{"formula": "Mn2VBr6", "sg": "C2/m", "xc": "r2SCAN+U+rVV10", "energy above the convex hull [meV per atom]": 0.0, "ρ [g/cm³]": 4.46}
{"formula": "β-bismuth tantalate", "xc": "r2SCAN", "energy above the convex hull [meV per atom]": 9, "cohesive energy per atom [eV atom⁻¹]": 6.02, "ρ [g/cm³]": 9.22, "ΔE_f with SOC [eV atom⁻¹]": -2.332, "measured": "BiTaO4 (phase not stated): density = 9.149 g/cm³ (from XRD lattice parameters)"}